According to DFT (r2SCAN), LaAc2V2N6 [I4/mmm] has a total magnetic moment per formula unit of 0.00 μB.

At the DFT (r2SCAN) level, Ti3ON [C2/m, no. 12] shows a total magnetic moment per formula unit of 0.00 μB.

At the hybrid DFT (HSE06) level, TmCo2Ge2 [I4/mmm] (remark: other calculations of this phase find no net moment) shows a total magnetic moment per formula unit of 1.96 μB.

At the DFT (r2SCAN) level, GdV3O6 [Pnma, no. 62] (remark: the magnetic order is undecided) shows a total magnetic moment per formula unit of 0.00 μB.

According to DFT (r2SCAN), Ta4TiCN4 [P3m1] has a total magnetic moment per formula unit of 0.47 μB.

According to DFT (PBE), HfTaN2 [P63/mmc, no. 194] has a total magnetic moment per formula unit of 0.00 μB.

According to v2-sregTM, MnRu2Sb [P4/mmm, no. 123] (remark: other calculations of this phase find no net moment) has a total magnetic moment per formula unit of 3.95 μB.

According to DFT (r2SCAN), Na2W5O16 [Fmm2, no. 42] has a total magnetic moment per formula unit of 0.00 μB.

At the DFT (r2SCAN) level, Ag2PdRuF8 [P-1, no. 2] shows a total magnetic moment per formula unit of 0.00 μB.

At the DFT (r2SCAN) level, Sr2SnSe3 [C2/c] shows a total magnetic moment per formula unit of 0.00 μB.

According to DFT (r2SCAN), Sr2AlGeO6 [Fm-3m, no. 225] (remark: the magnetic order is undecided) has a total magnetic moment per formula unit of 0.81 μB.

At the DFT (r2SCAN) level, MnRuCoGa [F-43m] (remark: other calculations of this phase find no net moment) shows a total magnetic moment per formula unit of 3.23 μB.

According to DFT (r2SCAN), Li3TcO5 [P4/nmm, no. 129] has a total magnetic moment per formula unit of 0.00 μB.

At the DFT (r2SCAN) level, ThCr2Si2-type LaCo2P2 [I4/mmm, no. 139] (remark: other calculations of this phase find no net moment) shows a total magnetic moment per formula unit of 1.24 μB.

According to r2SCAN+rVV10, Fe(CH6N4S)2(SCN)2 [P-1, no. 2] has a total magnetic moment per formula unit of 0.00 μB.

According to DFT (r2SCAN), Rb2Hg5S6 [F222, no. 22] has a total magnetic moment per formula unit of 0.00 μB.